{"compound": "orthorhombic Nb6 Ta5 Ti1", "space_group": "Immm, #71", "method": "DFT-r2SCAN", "electric field gradient (EFG) Vzz at titanium nuclei [×10²¹ V/m²]": 0.54, "quadrupole asymmetry parameter for titanium": 0.27, "Ti NQCC (absolute value) [MHz]": 3.25, "maximum titanium nuclear quadrupole resonance (NQR) frequency [MHz]": 0.692}
{"compound": "CsRbTcO4", "space_group": "P21/m", "method": "DFT-r2SCAN", "ΔHf [eV/atom]": -1.83}
{"compound": "orthorhombic Br4 Cs1 Tl2", "space_group": "Cmcm, #63", "method": "r2SCAN+rVV10", "dip position in the reflection spectrum [nm]": 450, "reflectivity at the dip [%]": 8}
{"compound": "orthorhombic As1 S6 Sb3", "space_group": "Pmc21, #26", "method": "HSE06+SOC", "σ/τ (undoped, 900 K) [×10¹⁸ per Ω m s]": 0.0014}
{"compound": "Ba2Ca6Rh", "space_group": "Fm-3m", "method": "DFT-r2SCAN", "mean net atomic charge of Ba from Bader analysis [e]": 0.61, "mean net atomic charge of Ca from Bader analysis [e]": 0.40, "mean net atomic charge of Rh from Bader analysis [e]": -3.65}
{"compound": "Ti-terminated Ti2AlN (0001) with an Ag (111) overlayer", "method": "r2SCAN+rVV10", "work of separation (WoS) [J/m^2]": 3.40, "min(W_sep, 2γ_metal) [J/m^2]": 2.48, "angle of contact [deg]": 0, "interfacial distance [angstrom]": 2.29}
{"compound": "tetragonal Br4 Gd1 Li1", "space_group": "I41/a, #88", "method": "r2SCAN+rVV10", "saturation magnetization [T]": 0.50}
{"compound": "tetragonal In1 Mn3 Pt12", "space_group": "P4/mmm, #123", "method": "DFT-r2SCAN", "3d orbital population per Mn atom (occupied states)": 5.5, "Mn 3d-band center vs. EF (occupied states) [eV]": -2.86, "5d orbital population per Pt atom (occupied states)": 9.0, "Pt 5d-band center vs. EF (occupied states) [eV]": -3.39, "5s orbital population per In atom (occupied states)": 1.2, "In 5s-band center vs. EF (occupied states) [eV]": -6.57}